Task: estimate the r2SCAN meta-GGA result for HfPtLi4O6 (space group C2, No. 5).
Answer: V/N 9.6 Å^3/atom

Task: estimate the r2SCAN meta-GGA result for Cu3GeSe2S2 (space group C2, No. 5).
Answer: volume-specific absorption cross-section σ_abs/V of a small sphere in H₂O (400–700 nm) 9.8 μm²/μm³ and volume-specific absorption cross-section σ_abs/V of a small sphere in H₂O (700–1350 nm) 14 μm²/μm³

Q: What does r²SCAN+rVV10 give for PuTlGeS4 (space group P-1, No. 2)?
A: The depth of the opposite-spin VBM below the overall VBM is 0.96 eV and the CBM offset between the two spin channels is 0.71 eV.

Q: What does r2SCAN meta-GGA give for Ca4GeAs (space group P4/mmm, No. 123)?
A: The imaginary part of the interband dielectric function at 3 eV is 7.5 and the imaginary part of the interband dielectric function at 5 eV is 7.7.

Task: estimate the r2SCAN meta-GGA result for AlWTi2 (space group Fm-3m, No. 225).
Answer: DOS at the Fermi level (SOC included) 0.52 per eV per atom and cohesive energy E_c including the spin-orbit interaction 5.39 eV per atom

Q: What does mBEEF give for ZnNiRuY2 (space group Imm2, No. 44) (ε_biax = +1% in the (001) plane)?
A: The average DOS within approximately ±0.2 eV of the Fermi level is 0.648 states/eV per atom.

Q: What does DFT (PBEsol) give for BeZnTeS (space group Pm) (remark: doubtful)?
A: The ε_s is 9.8.

Task: estimate the DFT-LDA result for TlWOBr4 (space group C2/m, No. 12) ((100)-plane biaxial strain: +1.6%, cell clamped out of plane).
Answer: calculated band gap E_g 0.00 eV